Calculated properties

| Formula | Symmetry | Functional | Remark | Result |
|---|---|---|---|---|
| trigonal Sc2Se3 | P-3m1 | HSE06+D3 | - | volume of the conventional unit cell 124.3 Å³; number of atoms in the cell 5 |
| rhombohedral Na2LiPuI6 | R3 | r2SCAN+rVV10 | - | volume of the conventional unit cell (hexagonal axes) 1105 Å³; number of formula units Z 3; volume per atom 36.84 Å³ |
| orthorhombic C4H11NO2S | Pmn2_1 | rVV10 | doubtful: two programs disagree under rVV10 | volume of the conventional unit cell 322.9 Å³; number of atoms in the cell 38 |
| orthorhombic TiTaCo5Pt | Pmm2 | r²SCAN | - | volume of the conventional unit cell (8 atoms) 96.46 Å³ |
| monoclinic Pd2HfO5 | P2/m | r²SCAN | - | volume of the conventional unit cell 188.8 Å³; number of atoms in the cell 16 |
| rhombohedral Rh3Pb2Te2 | R-3m | r²SCAN | - | volume of the conventional unit cell (hexagonal axes) 463.5 Å³; number of formula units Z 3; volume per atom 22.07 Å³ |
| tetragonal Ti6FeRuRh4 | I4/mmm | r²SCAN | - | volume of the conventional unit cell 344.6 Å³; number of atoms in the cell 24; volume per atom 14.36 Å³ |
| rhombohedral Ti2Cu3Ga | R-3m | r2SCAN+D3(BJ)-ATM | - | volume of the conventional unit cell (hexagonal axes, 18 atoms) 245.8 Å³ |
| monoclinic BePbPSb | Cc | PET-MAD-S 1.6 (machine-learned potential) | - | volume of the conventional unit cell 395.9 Å³; number of formula units Z 4 |
| trigonal Nb2Ag2Hg7Pb5S4 | P3m1 | r²SCAN | - | volume of the conventional unit cell 485.4 Å³; number of formula units Z 1 |
| KN3 | P4/mmm | r²SCAN | - | volume of the conventional unit cell 68.56 Å³; number of atoms in the cell 4 |
| trigonal Pt2Al3 | P-3m1 | HSE | - | volume of the conventional unit cell (Z = 1) 79.60 Å³; volume per atom 15.92 Å³ |
| tetragonal YAu2ZnAl | I-4m2 | r²SCAN | - | volume of the conventional unit cell 194.2 Å³; number of formula units Z 2 |
| hexagonal MoN | P-62m | SevenNet-l3i5 (machine-learned potential) | - | volume of the conventional unit cell 64.83 Å³; number of formula units Z 3 |
| monoclinic FeO4 | C2/c | PET-OMAD-S+D3(BJ) (machine-learned potential) | - | volume of the conventional unit cell (Z = 4) 253.5 Å³ |
| hexagonal TaRu3 | P6_3/mmc | PET-MAD-S 1.6 (machine-learned potential) | - | volume of the conventional unit cell 116.4 Å³; number of atoms in the cell 8 |
| inverse perovskite Ba3PbO | - | N12 | - | volume of the conventional unit cell 162.4 Å³; number of atoms in the cell 5 |
| orthorhombic MoPt2 | Immm | r²SCAN | - | volume of the conventional unit cell (6 atoms) 90.66 Å³ |
| orthorhombic FeCo4Pt6Ni | Pmm2 | EAM (force field) | - | volume of the conventional unit cell (12 atoms) 153.9 Å³ |
| tetragonal Ca2Sn2SbP | P4mm | mBEEF | - | volume of the conventional unit cell 174.8 Å³; number of formula units Z 1 |
| TcSi3 | C2/c | r²SCAN | - | volume of the conventional unit cell 689.3 Å³; number of formula units Z 12 |
| orthorhombic Ag8SnSe6 | Pmn2_1 | r2SCAN0 | it relaxed far from the starting structure | volume of the conventional unit cell (Z = 2) 699.0 Å³ |
| ilmenite CdTiO3 | R-3 | SevenNet-0 (machine-learned potential) | - | volume of the conventional unit cell (hexagonal axes) 368.5 Å³; number of atoms in the cell 30 |
| orthorhombic MgSn2Sb2 | Cmc2_1 | GGA-PBEsol | - | volume of the conventional unit cell (20 atoms) 548.9 Å³; volume per atom 27.44 Å³ |
| Ta5W | P-3m1 | GGA-PBEsol | - | volume of the conventional unit cell (6 atoms) 103.7 Å³ |
| monoclinic La5BiTe5 | C2/m | r2SCAN+rVV10 | - | volume of the conventional unit cell 814.4 Å³; number of formula units Z 2 |
| tetragonal Nb3O2N | P4/mmm | r²SCAN | - | volume of the conventional unit cell (6 atoms) 75.20 Å³ |
| tetragonal VW2Ru5B2 | P4/mbm | r²SCAN | - | volume of the conventional unit cell (20 atoms) 248.2 Å³ |
| cubic Ba3AlO | Pm-3m | GGA-PBEsol | - | volume of the conventional unit cell (5 atoms) 155.7 Å³; volume per atom 31.15 Å³ |
| antiperovskite Rb3AuO | - | r²SCAN | - | volume of the conventional unit cell 167.2 Å³; number of formula units Z 1 |
| tetragonal LiAlS2 | I-42d | GGA-PBEsol | - | volume of the conventional unit cell 312.9 Å³; number of formula units Z 4 |
| orthorhombic CaCrOS | Cmc2_1 | r²SCAN | - | volume of the conventional unit cell 277.2 Å³; number of atoms in the cell 16 |